## TlCa₂Ba₂As (P4mm, tetragonal)
r2SCAN meta-GGA results
net moment: 0.00 μB/formula unit

## Ni₂SrAs₂O₈ (R3̄, rhombohedral)
PBE+U results
net moment: 0.00 μB/formula unit

## anyuiite (Pb₂Au)
DFT (PBE) results
net moment: 0.00 μB/formula unit

## TlCsO₂ (Pbca, orthorhombic)
r2SCAN meta-GGA results
net moment: 0.00 μB/formula unit